Computed values

Within r2SCAN, delafossite cuprous chromite is found to have a volumetric mass density of 5.66 g/cm^3, a signed distance to the hull of all other phases (positive above) of -49 meV/atom and an atomization energy per atom of 5.03 eV atom⁻¹. AgAuCl4 (silver tetrachloroaurate) (C2/c, #15) was studied in optB86b-vdW, where its calculated energy band gap equals 0.8 eV.